We ran DFT-r2SCAN on NbPt3 in Pmmn and found that its pressure shift rate of the highest-frequency vibrational mode is 2.2 cm-1/GPa, its Grüneisen constant of the highest-frequency vibration is 3.11, its smallest Gruneisen parameter of phonon modes at 50 cm-1 and above is 2.2 and its volumetric elastic modulus is 270 GPa.
When Fe3OF7 in Cc is calculated with r²SCAN+U, the electron DOS effective mass is 28 m0, the conduction band effective density of states Nc at 300 K is 3.6e+21 per cm³, the separation between the lowest conduction band and the next one of the same spin is 0.05 eV, the valence-band hole effective mass is 8.4 m0, the effective hole mass for density of states calculations is 7.3 m0 and the effective density of states at the valence band edge at 300 K is 4.9e+20 per cm³.
When InCuZr in F-43m (at the lattice parameters of ZrAuIn) is calculated with DFT-r2SCAN, the min. optical phonon freq. at Γ (imag. as negative) is 137.6 1/cm.
When the (112) surface of Rb3Mn2Cl7 in I4/mmm (ending in Rb over Cl and 2 Cl) is calculated with r²SCAN+U+rVV10, the offset of occupied surface levels above the VB edge is 0.58 eV, the empty surface state depth below EC is 0.13 eV and the mean in-plane tensile surface stress is 0.1 N/m.
When V2Rb3Br9 in P63/mmc is calculated with r²SCAN+U+rVV10, the absolute difference between majority- and minority-spin VBM energies is 0.43 eV and the onset of opposite-spin states above the bottom of the conduction band is 1.14 eV.
We ran DFT-r2SCAN on W2VSi6 in C222 (remark: metallic, and in good metals electrons carry most of the heat) and found that its Wiedemann–Franz electronic thermal conductivity at 300 K is 23 W m⁻¹ K⁻¹, its bulk-to-shear modulus ratio is 1.27, its longitudinal sound velocity is 7.39 km s⁻¹, its shear sound velocity is 4.58 km s⁻¹, its average speed of sound is 5.05 km s⁻¹, its Debye temp. is 638 K and its minimum lattice thermal conductivity κ_min is 1.7 W m⁻¹ K⁻¹.
We ran DFT-r2SCAN on MoTa2 in P4/mmm and found that its shear modulus G is 64.4 GPa, its elastic modulus (E) is 176 GPa, its Poisson ratio is 0.37, its volumetric mass density is 14.8 g cm⁻³, its bulk modulus is 224 GPa and its universal elastic anisotropy index is 0.36.
When the (100) surface of PrHo3S6 in P21/m (ending in S over Ho, from the bulk band edges) is calculated with DFT-r2SCAN (remark: 4f levels left out), the surface ionisation energy is 5.33 eV.